DFT results

r2SCAN gives tetragonal HfZrNi$_2$Pd$_2$In$_2$ in P$\bar{4}$m2, no. 115 a nearest-neighbour bond length d(Hf–Ni) of 2.77 Å, a nearest-neighbour bond length d(Hf–Pd) of 2.77 Å, a nearest-neighbour bond length d(Ni–In) of 2.77 Å, a nearest-neighbour bond length d(Pd–In) of 2.77 Å and a nearest-neighbour bond length d(Zr–Ni) of 2.80 Å.
r2SCAN gives hexagonal HfCo$_6$Ge$_6$ in P6/mmm, no. 191 an electronic DOS at the Fermi energy of 0.50 per eV per atom.